{"compound": "In2 O3", "space_group": "Pmma, #51", "method": "DFT (r2SCAN)", "volume of the conventional unit cell (10 atoms) [Å³]": 132.2}
{"compound": "I1 Li1", "space_group": "Fm-3m, #225", "method": "revPBE+D3", "volume of the conventional unit cell [Å³]": 196.1, "number of atoms in the cell": 8}
{"compound": "AgGa2AsTe2", "space_group": "I-4m2", "method": "DFT-LDA", "volume of the conventional unit cell (Z = 2) [Å³]": 318.3}
{"compound": "w-BN", "method": "PBE+D3(BJ)", "volume of the conventional unit cell (Z = 2) [Å³]": 23.60}
{"compound": "Cr1 Ta3 Zr2", "space_group": "R-3m, #166", "method": "PET-OMat-S (machine-learned potential)", "volume of the conventional unit cell (hexagonal axes, Z = 3) [Å³]": 343.7, "volume per atom [Å³]": 19.10}
{"compound": "As1 Ga3 In1 N3", "space_group": "P3m1, #156", "method": "DFT-LDA", "volume of the conventional unit cell [Å³]": 117.4, "number of formula units Z": 1, "volume per atom [Å³]": 14.68}
{"compound": "CaB2SnO6", "space_group": "R-3", "method": "LAK", "volume of the conventional unit cell (hexagonal axes, 30 atoms) [Å³]": 333.4}
{"compound": "Sc2Mg2Pt3", "space_group": "R-3m", "method": "DFT (r2SCAN)", "volume of the conventional unit cell (hexagonal axes, 21 atoms) [Å³]": 388.7}
{"compound": "Ba1 S3", "space_group": "Aea2, #41", "method": "DFT (r2SCAN)", "volume of the conventional unit cell [Å³]": 457.9, "number of formula units Z": 4}
{"compound": "Mo1 Si4 W1", "space_group": "C2/m, #12", "method": "DFT-LDA", "volume of the conventional unit cell [Å³]": 157.5, "number of formula units Z": 2}
{"compound": "Pd2 Sc1 Y1", "space_group": "P4/mmm, #123", "method": "PET-MAD-S 1.6 (machine-learned potential)", "volume of the conventional unit cell (Z = 1) [Å³]": 78.63}
{"compound": "As22 Cr1 Mo1 Se24 Te12", "space_group": "P1, #1", "method": "r2SCAN+rVV10", "volume of the conventional unit cell [Å³]": 1550, "number of atoms in the cell": 60}
{"compound": "Mo1 N2 Ti2 V1", "space_group": "Imm2, #44", "method": "DFT (r2SCAN)", "volume of the conventional unit cell [Å³]": 142.6, "number of atoms in the cell": 12}
{"compound": "In2 Se3", "space_group": "P63mc, #186", "method": "r2SCAN+rVV10", "volume of the conventional unit cell (10 atoms) [Å³]": 255.4}
{"compound": "Be2 Ge2 P3 Sb1", "space_group": "C2, #5", "method": "SCAN", "volume of the conventional unit cell [Å³]": 305.5, "number of formula units Z": 2}
{"compound": "Ag2VO2(AsO4)", "space_group": "P-1", "method": "r2SCAN+rVV10", "volume of the conventional unit cell (20 atoms) [Å³]": 254.0}